Computed values

With r2SCAN+rVV10, we obtain for hexagonal Mg (0001) on top of rhombohedral B13C2 (0001) a W_sep of 2.69 J/m^2, a smallest cross-interface atomic separation of 2.23 Å and a V_CPD of -1.30 eV.

With r2SCAN+rVV10, we obtain for amorphous Ge39S61 (remark: a learned potential made the glass) a volumetric mass density of 3.06 g/cm3.

Calculations on LaYPd4 (F-43m) with DFT-r2SCAN yield a B0 of 122 GPa.

Calculations on CoNb2Sb (P2_1/m) with PET-OMat-S (machine-learned potential) yield a B0 of 153 GPa.

With r2SCAN+U and HSE06, we obtain for TiLiP2O7 (P2_1) a highest infrared-active longitudinal optical mode frequency of 1249 cm^-1.

Calculations on AuTi3O (Pm-3m) with DFT-r2SCAN yield a Ti 3d projected DOS at the Fermi level (states/eV per Ti atom) of 0.96, an Au 5d projected DOS at the Fermi level (states/eV per Au atom) of 0.098 and an O 2p projected DOS at the Fermi level (states/eV per O atom) of 0.074.

With r2SCAN+rVV10, we obtain for 2H-GaS a B0 of 36 GPa. When it is measured, the bulk modulus is 37 GPa.

Calculations on Y2Au3Zn9 (Cmcm) with DFT-r2SCAN yield a density of states at the Fermi level of 0.43 per eV per atom.

With DFT-r2SCAN, we obtain for Al5RuSc (P4/mmm) (remark: metallic, and in good metals electrons carry most of the heat) a B/G ratio of 1.50, a longitudinal elastic wave velocity (vl) of 7.24 km/s, a S-wave velocity VS of 4.30 km/s, an average sound velocity of 4.76 km/s, a characteristic Debye temperature Θ of 552 K and a κph,min of 1.3 W m-1 K-1.

With DFT-r2SCAN, we obtain for CsPm3F10 (Fm-3m) an energy separation between the two highest valence bands of 0.00 eV.

With DFT-r2SCAN, we obtain for spinel Mg2GeO4 a mean linear CTE at 300 K of 6.8 ppm/K, a mean αL (300–1000 K) of 8.8 ppm/K, an αL (full QHA, 300 K) of 6.9 ppm/K, a mean Gruneisen coefficient γ(300 K) of 1.20, an isochoric temperature derivative of pressure at 300 K of 3.5 MPa/K and a ZPE-induced relative change in equilibrium volume of 0.94 % of volume.

Calculations on electrons in Pb2(HF2)(PF6)F2 (P-1) with r2SCAN + spin-orbit coupling yield a Seebeck coefficient at 300 K and a carrier concentration of 1e+18 cm⁻³ of -731 μV K⁻¹, a Seebeck coefficient at 300 K and a carrier concentration of 1e+19 cm⁻³ of -532 μV K⁻¹, a Seebeck coefficient at 300 K and a carrier concentration of 1e+20 cm⁻³ of -335 μV K⁻¹ and a Seebeck coefficient at 300 K and a carrier concentration of 1e+21 cm⁻³ of -141 μV K⁻¹.

Calculations on VRb3OF5 (I4mm) with r2SCAN+U yield an atomic volume of 18.5 Å³/atom.

Calculations on Zn2Ge3O8 (P4_332) with DFT-r2SCAN yield a calculated minimum direct energy gap of 3.37 eV.

Calculations on the (110) surface of Al3Co4Fe (P4/mmm) with RPBE yield an electron work function of 4.64 eV.

With HSE03, we obtain for V2MoRe (F-43m) a D(E) averaged from about 0.2 eV below to about 0.2 eV above EF of 0.390 states/eV per atom and a mean Fermi velocity ⟨vF⟩ of 7.053 10⁵ m/s.

With r2SCAN+rVV10, we obtain for amorphous Si0.84Mg0.16O0.424N0.944 (remark: a learned potential made the glass) a volumetric mass density of 2.89 g/cm3.

Calculations on Ti4SnS8 (R-3m) with DFT-r2SCAN yield a free-carrier plasma frequency of 2.00 eV, a root-mean-square Fermi velocity of 2.66 ×10⁵ m/s, a λ × ρ0 of 35.1 ×10⁻¹⁶ Ω m², a min. plasma freq. of 0.82 eV, a largest principal value of ωp of 2.38 eV and a ρλ product along the best axis of 24.9 ×10⁻¹⁶ Ω m².

Calculations on trigonal SiO2 (10-10) on top of hexagonal AlN (11-20) with r2SCAN+rVV10 with HSE06 band edges yield a valence band discontinuity ΔEv (positive if higher in SiO2) of -2.37 eV and a conduction band discontinuity ΔEc (positive if higher in SiO2) of -0.146 eV.

Calculations on a random substitutional alloy of Mn1.25V3.75SiB2 (I4/mcm) with DFT-r2SCAN yield an atomic volume of 10.8 Å³/atom.

Calculations on trigonal SrMg2N2 (0001) on top of tetragonal ZrO2 (101) with r2SCAN+rVV10 yield a W_sep of 1.96 J/m^2, a smallest cross-interface atomic separation of 1.87 Å and a dipole potential step across the interface of -2.83 eV.

With DFT-r2SCAN, we obtain for PtMgAsO6 (P-31c) a one-dimensional rms displacement of Mg atoms at 298 K of 0.077 Å, a one-dimensional rms displacement of Pt atoms at 298 K of 0.052 Å, a one-dimensional rms displacement of As atoms at 298 K of 0.059 Å and a one-dimensional rms displacement of O atoms at 298 K of 0.071 Å.

Calculations on BiLa2S (R-3m) with r2SCAN+rVV10 yield an imaginary part of the interband dielectric function at 0.5 eV of 13, an imaginary part of the interband dielectric function at 0.75 eV of 14, an imaginary part of the interband dielectric function at 1 eV of 8.2, an imaginary part of the interband dielectric function at 1.25 eV of 6.4, an imaginary part of the interband dielectric function at 1.5 eV of 6.7 and an imaginary part of the interband dielectric function at 2 eV of 5.3.

With r2SCAN+rVV10, we obtain for C6Cl4S6Os2 (C2/m) (under an applied pressure of 2 GPa) a lattice parameter a of 12.34 Å, a b-axis length of 8.243 Å, a cell parameter along the c axis of 8.317 Å, a crystal density of 3.130 g/cm3, a mean NN distance of 1.769 Å and a mean distance d_avg of the 3 nearest atoms from the Os site of 1.866 Å.